Simulation summary

At the r2SCAN level, the (001) facet of LiAg23S8F8 in P1 (remark: perhaps lowered by a distortion) shows a specific surface energy of 0.35 J/m².
According to r2SCAN, ZrPt2Si2 in P4/nmm has an incompressibility of 191 GPa.
According to r2SCAN, Sc2(CN2)3 (scandium carbodiimide) in C2/m has an elastic shear modulus of 58.0 GPa, a Young's modulus of 151 GPa, a negative ratio of transverse to axial strain of 0.30, a mass per unit volume of 2.90 g/cm3, a bulk modulus B of 110 GPa and an elastic anisotropy (universal index) of 2.3.
According to r²SCAN+rVV10, the (10-10) surface of NiAs-type ScTe in P63/mmc (ending in Te over 2 Sc) has a Te surface-atom displacement along the outward normal, referenced to the slab center of 0.08 Å.
According to r²SCAN shifted to the HSE06 gap, α-Na2NpO4 has a static refractive index n(0) of 1.91, an optical permittivity ε_opt of 3.65, a RI at 589 nm of 1.96, an optical anisotropy Δn in the long-wavelength limit of 0.237, a birefringence at 589 nm of 0.272 and an Abbe coefficient of 27.
According to r2SCAN, MgPd2Zn2 in C2/m has a volume-specific absorption cross-section σ_abs/V of a small sphere in H₂O (400–700 nm) of 28 μm²/μm³ and a volume-specific absorption cross-section σ_abs/V of a small sphere in H₂O (700–1350 nm) of 3.8 μm²/μm³.
At the r2SCAN level, Ca4ZnIn3 in P4/mmm shows an elastic shear modulus of 24.5 GPa, a Young's modulus of 60.4 GPa, a negative ratio of transverse to axial strain of 0.23, a mass per unit volume of 4.33 g/cm3, a bulk modulus B of 37.9 GPa and an elastic anisotropy (universal index) of 2.0.
According to r2SCAN, Co2RuGa3 in P4/mmm has a reflectivity (450 nm) of 40 %, a reflectivity (550 nm) of 49 %, a reflectivity (633 nm) of 52 % and a reflectivity (650 nm) of 52 %.
According to PET-OMAD-S (machine-learned potential), Cu3NbSe3Te in R3m has a lowest Γ-point phonon frequency excluding acoustic modes (imaginary reported as negative) of 68.53 cm^-1.
According to r2SCAN, VGeSi in P3_212 has a magnetic moment of 0.10 μB/atom.
At the r2SCAN level, V5Cr4Mn in P4/mmm shows a V 3d projected DOS at the Fermi level (states/eV per V atom) of 0.82, a Cr 3d projected DOS at the Fermi level (states/eV per Cr atom) of 0.57 and a Mn 3d projected DOS at the Fermi level (states/eV per Mn atom) of 0.35.
At the PBEsol level, thortveitite-type Sc2Ge2O7 in C2/m shows a lowest Γ-point phonon frequency excluding acoustic modes (imaginary reported as negative) of -57.85 cm^-1.
At the r²SCAN+rVV10 level, Ni3BiN in Cmcm shows a magnetic moment of 0.00 μB/atom.
At the ab initio molecular dynamics (r²SCAN, at a learned potential's melting point) level, LaTiGe3 in P6_3/mmc (temperature: melting, phases: both) shows a volume per atom of the crystalline phase at the predicted melting temperature (DFT-MD) of 21.54 A^3/atom.
At the r²SCAN+D3(BJ) level, a 2D sheet of WMoS2Se2 in Pmc2_1 (2-layer) shows a cleavage energy E_cl of 0.45 J/m².
At the r2SCAN level, monoclinic hafnium molybdate in C2/c (absolute temperature 600 K) shows a lattice thermal conductivity (k_L) of 1.5 W/(m·K), an isotope-pure lattice thermal conductivity (LTC) of 1.5 W/(m·K), a phonon thermal conductivity κ_ph in grains of size 100 nm of 1.4 W/(m·K), a thermal diffusivity due to phonons of 0.53 mm²/s, a heat capacity at constant volume (C_v) of 2.90 MJ/(m³ K) and a C_v-weighted anharmonic phonon linewidth as % of frequency of 5.8.
At the r²SCAN+U level, perovskite erbium manganite (absolute temperature 600 K) shows a phonon frequency at 50% of cumulative κ_lat (grain size 100 nm) of 78 cm^-1 and a phonon frequency at 90% of cumulative κ_lat (grain size 100 nm) of 460 cm^-1.
At the r2SCAN level, Ag4Zn2Ga in Cmmm shows a principal component of the electric field gradient at the zinc site of 0.29 ×10²¹ V/m², an electric field gradient asymmetry η at the zinc nucleus of 0.75, a modulus of the zinc nuclear quadrupole coupling e²Qq/h of 0.845 MHz, a highest-frequency Zn NQR line of 0.233 MHz, a principal component of the electric field gradient at the gallium site of 3.16 ×10²¹ V/m² and an electric field gradient asymmetry η at the gallium nucleus of 0.43.
According to r²SCAN+rVV10, Ca3GeBr8 in R-3m has a germanium 4s occupation number per atom of 2.0, a centre of gravity of the occupied Ge 4s states with respect to the top of the valence band of -5.97 eV, a germanium 4p occupation number per atom of 1.6, a bromine 4p occupation number per atom of 5.6 and a centre of gravity of the occupied Br 4p states with respect to the top of the valence band of -2.00 eV.
At the r2SCAN level, Sc3ZrSn2C2 in P3m1 shows an interband part of Im ε(ω) at a photon energy of 0.5 eV of 34, an interband part of Im ε(ω) at a photon energy of 0.75 eV of 23, an interband part of Im ε(ω) at a photon energy of 1 eV of 20, an interband part of Im ε(ω) at a photon energy of 1.25 eV of 18, an interband part of Im ε(ω) at a photon energy of 1.5 eV of 20 and an interband part of Im ε(ω) at a photon energy of 2 eV of 19.
According to r2SCAN, Ra2Cu2US5 in C2/m has a formation energy per atom of -1.65 eV/atom.
According to r2SCAN, CdMg2STe2 in C222 has a hole effective mass (harmonic mean over directions) of 0.484 m_0.
At the r²SCAN with HSE06 band edges level, Ti-site Cr in CaTiTeO6 in P312 shows a luminescence band width at room temperature for capture of a hole by the defect with charge -1 of 0.66 eV.
According to the RPA on formation and cohesion (on r²SCAN's orbitals), SrBr2 in Pnma has a RPA formation energy of -2.44 eV/atom and an E_coh (RPA) of 3.73 eV/atom. Experiment gives SrBr2 (P4/n) a formation enthalpy of -717.6 kJ/mol, or -2.479 eV/atom (298 K) and a cohesive energy of 263.6 kcal/mol.